Calculated properties

Ti3O (Cmmm) | r²SCAN+D3(BJ)-ATM | unit cell volume: 105.6 Å³ | number of atoms in the cell: 8
dhcp Cu | CHGNet 0.3.0 (machine-learned potential) | conventional cell volume: 47.31 Å³ | number of atoms in the cell: 4 | volume per atom: 11.83 Å³
Mn7Cu4O16 (Pm) | r2SCAN meta-GGA | volume of the unit cell: 278.9 Å³ | number of atoms in the cell: 27
AlGa4BP6 (P3m1) | optB88-vdW (remark: doubtful: the cell isn't fully relaxed) | volume of the conventional unit cell (12 atoms): 234.2 Å³ | volume per atom: 19.52 Å³
B2AsP (I-42d) | r²SCAN+rVV10 | unit cell volume: 201.1 Å³ | number of atoms in the cell: 16
L12 Sn3La (Pm-3m) | RPBE | unit cell volume (Z = 1): 114.5 Å³
Ti2CSi (Imm2) | vdW-DF2 | volume of the conventional unit cell (8 atoms): 103.6 Å³
NiCo2Au3O6 (C2/m) | r²SCAN+rVV10 (remark: not the ground state) | unit cell volume (24 atoms): 263.5 Å³
C15 ZrFe2 (Fd-3m) | DFT (PBE) | unit cell volume: 346.8 Å³ | number of formula units Z: 8 | volume per atom: 14.45 Å³
Ca2AsSb2 (Immm) | optB86b-vdW | volume of the conventional unit cell: 268.8 Å³ | number of formula units Z: 2 | volume per atom: 26.88 Å³
alpha-cristobalite GeO2 (P41212) | DFT-LDA | unit cell volume: 163.2 Å³ | number of atoms in the cell: 12
Sc9Hf2Zr (Immm) | HSE06 hybrid DFT | cell volume: 584.7 Å³ | number of atoms in the cell: 24 | volume per atom: 24.36 Å³
TiLaNO2 (I212121) | r2SCAN meta-GGA | unit cell volume (Z = 4): 246.1 Å³ | volume per atom: 12.31 Å³
Ca3Hf6N8 (P-3m1) | DFT (PBEsol) | volume of the conventional unit cell (Z = 1): 223.0 Å³
HfZr2PtAu2Al3 (Amm2) | r2SCAN meta-GGA | unit cell volume (Z = 2): 326.0 Å³
Zn2Cd2S3Se (Amm2) | PBE+D3 | unit cell volume: 371.5 Å³ | number of formula units Z: 2
PbSn2SeTe2 (P3m1) | DFT (PBE) | cell volume (Z = 1): 190.7 Å³ | volume per atom: 31.79 Å³
CrNiAuPd (Pmmm) | BEEF-vdW | unit cell volume (Z = 1): 59.89 Å³
NpLa3O8 (C2/c) | r2SCAN meta-GGA | volume of the conventional unit cell (48 atoms): 712.8 Å³
InBP2 (R3m) | PET-OMAD-S (machine-learned potential) | cell volume V (hexagonal axes): 213.0 Å³ | number of atoms in the cell: 12 | volume per atom: 17.75 Å³
MgCs2H4 (Pnma) | r2SCAN meta-GGA | unit cell volume: 651.8 Å³ | number of formula units Z: 4
C12H18MoN4O4 (Cc) | r²SCAN+rVV10 | unit cell volume (Z = 4): 1457 Å³ | volume per atom: 9.340 Å³
Mo3NbS8 (Imm2) | DFT-LDA | cell volume V (Z = 2): 410.6 Å³
MgBaSbF (P4/nmm) | rev-vdW-DF2 | volume of the conventional unit cell: 213.3 Å³ | number of atoms in the cell: 8